Simulation summary

C<sub>20</sub>H<sub>11</sub>ClN<sub>2</sub>O<sub>3</sub> (space group P-1, #2) by DFT-HSE06 => calculated smallest direct gap 1.73 eV, calculated E<sub>g</sub>^SOC 1.66 eV
CaGeO<sub>3</sub> (space group P-1, #2) by DFT-HSE06 => calculated smallest direct gap 5.22 eV, calculated E<sub>g</sub>^SOC 5.22 eV